Formula	Case	Method	Remark	Result
GaN	pair made of Be incorporated on the Ga sublattice and Cd incorporated on the Ga sublattice	HSE06 hybrid DFT	the host may rearrange around Be_Ga–Cd_Ga(+1); shallow levels aren't counted	most positive stable charge state 1 e
ZnO	pair made of Ag incorporated on the Zn sublattice and N incorporated on the O sublattice	HSE06 hybrid DFT	shallow levels aren't counted	most positive stable charge state 3 e; lowest stable q -1 e